## InGa$_2$AlS$_6$ in R3, rhombohedral
DFT-PBEsol results
unit cell volume (hexagonal axes): 559.4 Å³
number of atoms in the cell: 30
volume per atom: 18.65 Å³